In3Cu5O4 (Cm) / SevenNet-0 (machine-learned potential) / unit cell volume 383.6 Å³ / number of atoms in the cell 24 / volume per atom 15.98 Å³
MgZn2BeO4 (I-42m) / r2SCAN meta-GGA / unit cell volume 165.3 Å³ / number of formula units Z 2
orthorhombic Ge2InNbO6 (Amm2) / GGA-PBE / volume of the conventional unit cell (Z = 2) 295.4 Å³
RbBe2BO3F2 (R32) / GGA-PBE / unit cell volume (hexagonal axes, 27 atoms) 355.8 Å³